Computed values

formula; symmetry; functional; result
KEuPd5Zn5; Cmm2, #35; PBEsol; "cell volume 423.5 Å³; number of atoms in the cell 24"
LuNi6Se8; Fm-3m, #225; PET-OMat-S (machine-learned potential); "volume of the conventional unit cell 1458 Å³; number of formula units Z 4"
RbCu3Se2; P-3m1, #164; PBEsol; unit cell volume (6 atoms) 157.6 Å³
Zr2GaAl3; R-3m, #166; PET-MAD-S 1.6 (machine-learned potential); "unit-cell volume (hexagonal axes) 309.5 Å³; number of formula units Z 3"
CdSc2Zr; P4/mmm; SevenNet-l3i5 (machine-learned potential); "conventional cell volume 93.80 Å³; number of formula units Z 1; volume per atom 23.45 Å³"
InGa2P3; P6_3mc, #186; LDA; volume of the conventional unit cell (12 atoms) 258.3 Å³
Sc3AsTe2; C2/c, #15; PBEsol; "volume of the conventional unit cell 548.9 Å³; number of formula units Z 4; volume per atom 22.87 Å³"
LiSb(PO4)2; C2/m; r2SCAN; "unit-cell volume (Z = 2) 302.2 Å³; volume per atom 12.59 Å³"
Hg3GeI2; Cmce; r2SCAN+rVV10; unit cell volume (48 atoms) 1730 Å³
Ca4ZnCdN4; Cmmm; PET-OMAD-S (machine-learned potential); "unit-cell volume 323.7 Å³; number of formula units Z 2"
lead carbonate (PbCO3); R3m, #160; rev-vdW-DF2; conventional cell volume (hexagonal axes, 15 atoms) 198.3 Å³
rhombohedral indium oxide; -; r2SCAN; "unit-cell volume (hexagonal axes) 382.5 Å³; number of atoms in the cell 30"
high tridymite (silica); -; r2SCAN; "cell volume 202.8 Å³; number of atoms in the cell 12"
LaIrPd2Al4; R-3m; r2SCAN; "unit cell volume (hexagonal axes) 434.6 Å³; number of atoms in the cell 24; volume per atom 18.11 Å³"
WMoO6; P4/nmm; PET-OMat-S (machine-learned potential); "unit cell volume 229.1 Å³; number of atoms in the cell 16"
Tl2TiBr5Cl; I4mm; r2SCAN+rVV10; "unit cell volume (18 atoms) 521.8 Å³; volume per atom 28.99 Å³"
In2Al2SbAs3; Cm, #8; SCAN+rVV10; conventional cell volume (16 atoms) 426.8 Å³
AuCo2Sn2; Pmma; r2SCAN; unit cell volume (10 atoms) 164.6 Å³
NaVCoP2; I-4m2, #119; PBEsol; "unit cell volume 144.3 Å³; number of atoms in the cell 10; volume per atom 14.43 Å³"
B3N2As; P3m1, #156; PET-OMat-S (machine-learned potential); "cell volume V (6 atoms) 49.91 Å³; volume per atom 8.319 Å³"
Y2AgSn; Fm-3m, #225; vdW-DF-cx; unit-cell volume (16 atoms) 389.8 Å³
Pb4SSe3; C2/m; PBEsol; "cell volume 443.5 Å³; number of formula units Z 2"
HfMoCN; Pmn2_1, #31; r2SCAN; "unit-cell volume 91.76 Å³; number of atoms in the cell 8; volume per atom 11.47 Å³"
Li2PbO2; C2/m, #12; r2SCAN; "unit cell volume 566.0 Å³; number of formula units Z 8"
In2NP; R3m, #160; PBE; "cell volume V (hexagonal axes, Z = 3) 252.1 Å³; volume per atom 21.00 Å³"
HMnOBr; Cmc2_1, #36; r2SCAN; cell volume V (16 atoms) 236.5 Å³
Na2CdPbO4; I-42m, #121; PBEsol; conventional cell volume (16 atoms) 264.2 Å³
CuMnAs2O7; C2; PBE+U; "unit-cell volume 285.3 Å³; number of formula units Z 2"
TlMn(SO4)2; P-1; r2SCAN+U; "unit cell volume 167.5 Å³; number of formula units Z 1"
Al2Si2O7; C2/m, #12; PBEsol; "volume of the unit cell 215.3 Å³; number of atoms in the cell 22"
Pd2Ir2GeSi; P-6m2, #187; LDA; "volume of the unit cell 82.00 Å³; number of formula units Z 1; volume per atom 13.67 Å³"
SrRuHgH6; R3m, #160; PBE0; unit cell volume (hexagonal axes, 27 atoms) 307.5 Å³